| Crystal | Symmetry | Functional | Result |
|---|---|---|---|
| C₉H₁₀N₄O₂ | P-1, #2 | r²SCAN with spin–orbit coupling | valence spin splitting 0.00 meV; valence spin splitting coefficient α 0.00 eV Å; conduction spin splitting 0.00 meV; conduction spin splitting coefficient α 0.00 eV Å |
| LiB₅O₉H₂ | P2₁/c, #14 | r²SCAN with spin–orbit coupling | valence spin splitting 0.00 meV; valence spin splitting coefficient α 0.00 eV Å; conduction spin splitting 0.00 meV; conduction spin splitting coefficient α 0.00 eV Å |
| ZrCdCs₂S₄ | Fddd, #70 | r²SCAN with spin–orbit coupling | valence spin splitting 0.00 meV; valence spin splitting coefficient α 0.00 eV Å; conduction spin splitting 0.00 meV; conduction spin splitting coefficient α 0.00 eV Å |
| CdCeAsN | P4/nmm, #129 | r²SCAN with spin–orbit coupling | valence spin splitting 0.00 meV; valence spin splitting coefficient α 0.00 eV Å; conduction spin splitting 0.00 meV; conduction spin splitting coefficient α 0.00 eV Å |
| KAuI₄O₁₂ | P1, #1 | r²SCAN with spin–orbit coupling | valence spin splitting 69 meV; conduction spin splitting 57 meV; conduction spin splitting coefficient α 0.25 eV Å |
| C₁₅H₁₂MoN₂O₆ | P-1, #2 | r²SCAN with spin–orbit coupling | valence spin splitting 0.00 meV; valence spin splitting coefficient α 0.00 eV Å; conduction spin splitting 0.00 meV; conduction spin splitting coefficient α 0.00 eV Å |
| C₅H₈S₂ | P2₁/c, #14 | r²SCAN with spin–orbit coupling | valence spin splitting 0.00 meV; valence spin splitting coefficient α 0.00 eV Å; conduction spin splitting 0.00 meV; conduction spin splitting coefficient α 0.00 eV Å |
| BiRbIF₃ | C2/m, #12 | r²SCAN with spin–orbit coupling | valence spin splitting 0.00 meV; valence spin splitting coefficient α 0.00 eV Å; conduction spin splitting 0.00 meV; conduction spin splitting coefficient α 0.00 eV Å |
| Mg₂Fr₂Po₃ | C2/m, #12 | r²SCAN with spin–orbit coupling | valence spin splitting 0.00 meV; valence spin splitting coefficient α 0.00 eV Å; conduction spin splitting 0.00 meV; conduction spin splitting coefficient α 0.00 eV Å |
| defect pyrochlore AgSbO₃ | - | r²SCAN with spin–orbit coupling | valence spin splitting 0.00 meV; valence spin splitting coefficient α 0.00 eV Å; conduction spin splitting 0.00 meV; conduction spin splitting coefficient α 0.00 eV Å |
| C₁₁H₁₄O₃ | P1, #1 | r²SCAN with spin–orbit coupling | valence spin splitting 1 meV; conduction spin splitting 0.00 meV |
| HfCu₂Bi₂O₄S₂ | I4/mmm, #139 | r²SCAN with spin–orbit coupling | valence spin splitting 0.00 meV; valence spin splitting coefficient α 0.00 eV Å; conduction spin splitting 0.00 meV; conduction spin splitting coefficient α 0.00 eV Å |
| C14H12B2O4 | P21/c | r²SCAN with spin–orbit coupling | valence spin splitting 0.00 meV; valence spin splitting coefficient α 0.00 eV Å; conduction spin splitting 0.00 meV; conduction spin splitting coefficient α 0.00 eV Å |
| Sc₂TeS₂ | Immm, #71 | r²SCAN with spin–orbit coupling | valence spin splitting 0.00 meV; valence spin splitting coefficient α 0.00 eV Å; conduction spin splitting 0.00 meV; conduction spin splitting coefficient α 0.00 eV Å |
| PuSrRb₂O₆ | Fm-3m, #225 | r²SCAN with spin–orbit coupling | valence spin splitting 0.00 meV; valence spin splitting coefficient α 0.00 eV Å; conduction spin splitting 0.00 meV; conduction spin splitting coefficient α 0.00 eV Å |
| schafarzikite-type ZnSb₂O₄ | - | r²SCAN with spin–orbit coupling | valence spin splitting 0.00 meV; valence spin splitting coefficient α 0.00 eV Å; conduction spin splitting 0.00 meV; conduction spin splitting coefficient α 0.00 eV Å |